We ran r²SCAN on Mg2Ta2O7 in P-1, No. 2 (at 600 K) and found that its median heat-carrier MFP is 3.4 nm, its median group velocity of heat-carrying phonons is 2.7 km/s and its median lifetime of the phonons responsible for heat conduction is 1.6 ps.
When KMgBr3 in R-3, No. 148 is calculated with r²SCAN, the calculated band gap Eg is 5.00 eV.
We ran r2SCAN+U on magnesiochromite (MgCr2O4) (at 600 K) and found that its 100 × F_cubic/F_harmonic at classical thermal displacements is 20, its percentage contribution of four-phonon processes to the scattering of heat-carrying phonons is 8 and its off-diagonal contribution to lattice thermal conductivity in percent is 3.
When Ru4Co3 in I4/mmm, No. 139 is calculated with PET-OMat-S (machine-learned potential), the isotropic shear modulus μ (Hill approximation) is 138.2 GPa, the Young's modulus E in the Hill approximation is 342.7 GPa, the C11 is 425.2 GPa, the C12 is 61.45 GPa, the C13 is 172.1 GPa and the C33 is 315.6 GPa.
We ran r²SCAN on La6Al2NO in Fm-3m, No. 225 (-1% biaxial strain in the (110) plane) and found that its cell volume per atom is 25.6 Å^3/atom.
When La2Ni2Al3 in C2/m, No. 12 is calculated with r²SCAN (remark: metallic, and in good metals electrons carry most of the heat), the Pugh's ductility index (B/G) is 2.02, the longitudinal wave speed cL is 4.90 km/s, the transverse speed of sound is 2.68 km/s, the mean sound speed is 2.98 km/s, the Debye characteristic temperature is 328 K and the minimal lattice thermal conductivity (k_min) is 0.78 W/m·K.
When K3Nd3PaS8 in R-3m, No. 166 is calculated with r2SCAN+rVV10 shifted to the HSE06 gap (remark: 4f levels left out), the calculated onset–gap separation (E_onset − E_gap) is 0.22 eV, the direct absorption onset at α = 10 μm⁻¹ is 4.49 eV, the α at 589 nm (direct transitions only) is 2.1 per μm and the ideal solar cell efficiency for a 0.5 μm thick absorber with direct absorption only is 18.7 %.
We ran r²SCAN on Y2Mn2GeSiC in Cm, No. 8 and found that its 11 component of the elastic stiffness tensor in Voigt notation is 187 GPa, its 12 component of the elastic stiffness tensor in Voigt notation is 62.5 GPa, its 13 component of the elastic stiffness tensor in Voigt notation is 28.8 GPa, its 22 component of the elastic stiffness tensor in Voigt notation is 158 GPa, its 23 component of the elastic stiffness tensor in Voigt notation is 91.2 GPa and its 33 component of the elastic stiffness tensor in Voigt notation is 165 GPa.
We ran r²SCAN on Sc4Ru2RhSn in R-3m and found that its average Bader volume of Sc is 10.5 Å³, its average Bader volume of Ru is 24.9 Å³, its average Bader volume of Rh is 23.7 Å³ and its average Bader volume of Sn is 26.1 Å³.
When Al5P3As2 in I-4m2 is calculated with r²SCAN, the compression modulus is 85 GPa.
We ran r2SCAN shifted to the HSE06 gap on Mg3VN3 in Cmcm, No. 63 and found that its long-wavelength limit of the optical refractive index n∞ is 3.19, its high-frequency dielectric constant is 10.2, its zero-frequency electronic birefringence Δn(0) is 1.862, its double refraction for 589 nm light is 0.735, its direct absorption onset at α = 1 μm⁻¹ is 1.40 eV and its calculated onset–gap separation (E_onset − E_gap) is 0.00 eV.
We ran r2SCAN+rVV10 on Ba6PdPt2 in P-31m, No. 162 and found that its Ba 5d partial density of states at the Fermi level per eV per Ba atom is 0.45, its Pd 4d partial density of states at the Fermi level per eV per Pd atom is 0.029 and its Pt 5d partial density of states at the Fermi level per eV per Pt atom is 0.030.
We ran r2SCAN+rVV10 on Pt2Si(101) (I4/mmm) grown on Bi4Ge3O12(110) (I-43d) (remark: this method failed a lab check: work of separation) and found that its interface separation energy is 1.06 J m-2.
When TaIr3(100) (Pm-3m) grown on W2B(001) (I4/mcm) is calculated with r2SCAN+rVV10, the interface separation energy is 7.03 J m-2, the shortest distance across the interface is 2.60 Å and the work function of TaIr3 minus that of W2B is -0.10 eV.
When K3USi2O8 in P-3m1, No. 164 is calculated with r2SCAN+U, the electron effective mass in the ab plane is 3.4 m_0.
We ran LDA on MgNiO2 in Pmmm, No. 47 and found that its maximum site-projected spin moment is 1.215 Bohr magnetons.